1. ThMg2 (P63/mmc, #194): linear response in PBEsol electron-phonon coupling constant λ 0.85